DFT results

half-Heusler NiScSb, +2.4% strain applied along the [001] axis by WC → energy relative to the unstrained cell 5.517 meV/atom, uniaxial stress, positive in tension 4.202 GPa
Ni$_4$CoRu$_3$ (P2/m), shear strain of +2.25% between the [001] and [010] directions by SevenNet-l3i5 (machine-learned potential) → energy relative to the unstrained cell 1.099 meV/atom, shear stress 1.306 GPa
wurtzite GaN (P63mc), -3% biaxial strain in the (0001) plane by GFN1-xTB (tight binding) → energy relative to the unstrained cell 16.62 meV/atom, mean in-plane stress, positive in tension -7.158 GPa
CaC$_2$-I, +3% strain applied along the [110] axis by GGA-PBEsol → energy relative to the unstrained cell 3.890 meV/atom, uniaxial stress, positive in tension 2.742 GPa
rock-salt LiCl (Fm-3m), -2% biaxial strain in the (110) plane by GGA-PBEsol → energy relative to the unstrained cell 3.559 meV/atom, mean in-plane stress, positive in tension -1.643 GPa
MgZnO2 (R3m), +1.5% uniaxial strain along [11-20] by PET-OMat-S (machine-learned potential) → energy relative to the unstrained cell 1.086 meV/atom, uniaxial stress, positive in tension 1.891 GPa
WMoTe4, sheet, +2% uniaxial strain along a shortest lattice vector, other dimensions held by r²SCAN → energy relative to the unstrained cell 3.853 meV/atom, uniaxial stress, positive in tension 1.683 N/m
ordered Ge$_{0.5}$Si$_{0.5}$O$_2$ (P6$_3$), under biaxial strain of -1% in the (0001) plane by CHGNet 0.3.0+D3(BJ) (machine-learned potential) → energy relative to the unstrained cell 0.681 meV/atom, mean in-plane stress, positive in tension -0.688 GPa
MgO (Fm-3m), -2.4% uniaxial strain along [111] by LDA → energy relative to the unstrained cell 6.062 meV/atom, uniaxial stress, positive in tension -8.577 GPa
ordered In$_{0.5}$Al$_{0.5}$P$_{0.5}$As$_{0.5}$ (P3m1), under biaxial strain of +0.75% in the (0001) plane by PBE+D3(BJ) → energy relative to the unstrained cell 1.256 meV/atom, mean in-plane stress, positive in tension 1.088 GPa
SnSi$_2$Ge$_3$ (Imm2), under biaxial strain of -2.4% in the (001) plane by GGA-PBEsol → energy relative to the unstrained cell 11.44 meV/atom, mean in-plane stress, positive in tension -3.296 GPa
InN, +2.4% strain applied along the [11$\bar{2}$0] axis by PET-MAD-S 1.6 (machine-learned potential) → energy relative to the unstrained cell 4.026 meV/atom, uniaxial stress, positive in tension 3.504 GPa